DFT results

LiScAlBiO6 (R3, rhombohedral), +1.5% uniaxial strain along [1-100] by DFT-r2SCAN -> static dielectric constant 15
Cd3BeSe4 (P-43m, cubic), Se_Cd defect by DD-RSH-CAM -> transition level ε(2+/+) measured from the VBM 0.41 eV, transition level ε(2+/+) measured down from the CBM 2.19 eV, transition level ε(+/0) measured from the VBM 0.81 eV, transition level ε(+/0) measured down from the CBM 1.79 eV, transition level ε(0/2−) measured from the VBM 2.09 eV, transition level ε(0/2−) measured down from the CBM 0.51 eV
(10-10) Y6GaBi2 surface (P-62m, hexagonal), top layer Y, then Bi by r²SCAN+rVV10 -> mean of the two principal surface stresses (tension positive) 0.5 N/m
LaRu2(100) (Fd-3m) deposited on SrTe(100) (Fm-3m) by r²SCAN+rVV10 -> shortest interatomic distance across the interface 2.68 Å, dipole-induced potential shift at the interface 0.83 eV